1. H as an interstitial at the interface of SiO2 on Si(111), graded model, 0.65×10¹⁴ per cm²: r2SCAN meta-GGA (remark: another sort of site lies lower; includes band bending; an idealized interface; this method failed its lab check) dopant-induced potential step at the SiO2/Si interface (positive when SiO2 bands rise relative to Si) -0.30 eV